1. RbFeSi2O6 (P1): r²SCAN+U total magnetic moment per atom 0.00 μB per atom